tetragonal Co$_{4}$PtAl$_{5}$ (space group P4/mmm, no. 123)
functional: TASK
density of states within about 0.2 eV of the Fermi level: 0.271 states/eV per atom

NaCl-type gallium(II) telluride
functional: WC
density of states within about 0.2 eV of the Fermi level: 0.407 states/eV per atom
mean Fermi velocity: 11.26 10⁵ m/s

tetragonal TiPd (space group P4/mmm, no. 123)
functional: r2SCAN+SOC
density of states within about 0.2 eV of the Fermi level: 1.239 states/eV per atom

orthorhombic CdSnSTe (space group Pmm2, no. 25), in the CdHgSTe lattice
functional: TPSS
density of states within about 0.2 eV of the Fermi level: 0.106 states/eV per atom

tetragonal HfMg (space group P4/nmm, no. 129), in the HfCd lattice
functional: r2SCAN+SOC
density of states within about 0.2 eV of the Fermi level: 0.556 states/eV per atom

tetragonal Co$_{3}$PdNi$_{2}$ (space group P4/mmm, no. 123), (101) slab, t$_{film}$ = 4.9 Å
functional: vdW-DF2
density of states within about 0.2 eV of the Fermi level: 1.218 states/eV per atom
spin polarisation near the Fermi level: -76.97 %
largest spin moment on one atom: 1.891 μB

trigonal AgCuAu$_{3}$Sn$_{3}$ (space group P3m1, no. 156), +1.5% (10$\bar{1}$0) biaxial strain
functional: GGA-PBEsol
density of states within about 0.2 eV of the Fermi level: 0.377 states/eV per atom
mean in-plane stress, positive in tension: 0.946 GPa

CrRuFe2 (space group P4/mmm), +2.4% uniaxial strain along [110]
functional: LDA
remark: doubtful
density of states within about 0.2 eV of the Fermi level: 1.261 states/eV per atom
mean Fermi velocity: 3.320 10⁵ m/s
spin polarisation near the Fermi level: -28.36 %
largest spin moment on one atom: 1.043 μB